Calculated properties

Task: estimate the PET-OMat-S (machine-learned potential) result for Ba2Mn2O5 (P4/mmm) (remark: not the ground state).
Answer: cell volume V 133.9 Å³ and number of atoms in the cell 9

Q: What does PBE give for rutile-type ZrO2 (P4_2/mnm)?
A: The unit-cell volume is 78.42 Å³, the number of formula units Z is 2 and the volume per atom is 13.07 Å³.